Simulation summary

| compound | space group | functional | result |
|---|---|---|---|
| MgRuNi2C | P4/mmm | hybrid DFT (HSE06) | unit cell volume (5 atoms) 57.18 Å³; volume per atom 11.44 Å³ |
| SnAu6Pd | I4/mmm | DFT (r2SCAN) | cell volume V 282.9 Å³; number of formula units Z 2 |